compound; symmetry; method; plasma energy [eV]; root mean square Fermi speed [×10⁶ m/s]; states of both spins at Fermi level [per eV per atom]; electron phonon coupling lambda; transport electron phonon coupling; phonon energy below which half of the transport coupling lies [meV]
SnZn2Rh3; P-3m1, No. 164; DFT-r2SCAN; 4.6; 0.67; 0.26; 0.07; 0.09; 16